{"compound": "monoclinic ordered Hf0.75Zr0.25S2", "space_group": "C2/m", "method": "LDA", "unit-cell volume [Å³]": 501.9, "number of atoms in the cell": 24, "volume per atom [Å³]": 20.91}
{"compound": "CaCu5-type lanthanum pentanickel", "space_group": "P6/mmm", "method": "r2SCAN, at 300 K with vibrations", "cell volume V [Å³]": 84.84, "number of atoms in the cell": 6}
{"compound": "hexagonal Pb-Sn compound PbSn", "space_group": "P63/mmc", "method": "WC", "volume of the conventional unit cell [Å³]": 126.6, "number of formula units Z": 2}
{"compound": "wurtzite copper iodide", "space_group": "P63mc", "method": "PET-OMAD-S (machine-learned potential)", "unit-cell volume [Å³]": 105.7, "number of formula units Z": 2, "volume per atom [Å³]": 26.42}
{"compound": "monoclinic ordered Zr0.5Ti0.5Sb", "space_group": "P21", "method": "r²SCAN", "conventional cell volume [Å³]": 170.6, "number of atoms in the cell": 8}
{"compound": "monoclinic NbPt2S4Te2", "space_group": "C2/m", "method": "r2SCAN+D3(BJ)", "volume of the unit cell [Å³]": 401.2, "number of formula units Z": 2}
{"compound": "monoclinic La-Ru-Al compound La4RuAl", "space_group": "C2/c", "method": "r²SCAN", "volume of the unit cell (Z = 4) [Å³]": 727.4, "volume per atom [Å³]": 30.31}
{"compound": "trigonal V-Fe-Al compound V2Fe4Al3", "space_group": "P-3m1", "method": "r²SCAN", "volume of the conventional unit cell (9 atoms) [Å³]": 111.2}
{"compound": "Mn5Ge3", "space_group": "I4/mcm", "method": "r²SCAN", "conventional cell volume [Å³]": 472.3, "number of formula units Z": 4}
{"compound": "hexagonal Ta-Rh-Co compound TaRhCo", "space_group": "P63/mmc", "method": "MACE-MPA-0 (machine-learned potential)", "cell volume (6 atoms) [Å³]": 83.69}
{"compound": "monoclinic cadmium zinc bromide Cd2ZnBr6", "space_group": "Cm", "method": "r2SCAN+rVV10", "volume of the conventional unit cell [Å³]": 508.9, "number of formula units Z": 2}
{"compound": "hexagonal zirconium vanadium sulfide ZrVS4", "space_group": "P-6m2", "method": "PBE+D3(BJ)", "conventional cell volume (Z = 1) [Å³]": 114.1}
{"compound": "triclinic Mg4ZnSSe4", "space_group": "P1", "method": "PBEsol", "volume of the unit cell [Å³]": 246.2, "number of formula units Z": 1}
{"compound": "cubic Ti-Cr-Mn-Al compound TiCrMnAl", "space_group": "F-43m", "method": "r²SCAN", "unit cell volume (16 atoms) [Å³]": 221.4}
{"compound": "filled skutterudite LaOs4P12", "space_group": "Im-3", "method": "r²SCAN", "cell volume V [Å³]": 533.5, "number of atoms in the cell": 34}
{"compound": "orthorhombic cesium cadmium telluride Cs2CdTe2", "space_group": "Ibam", "method": "PBE", "volume of the unit cell [Å³]": 951.0, "number of atoms in the cell": 20}